crystal  space group  theory  volume per atom [Å3/atom]
Cu2 Mg1 Zn10  Fmmm  r2SCAN meta-GGA  14.4
W3Ir  Pm-3n  r2SCAN meta-GGA  15.6
Au1 Cu2 Mg1  I4/mmm  DFT (PBEsol)  14.2
Al1 O2 Ti4 Zn1  P-6m2  r2SCAN meta-GGA  12.8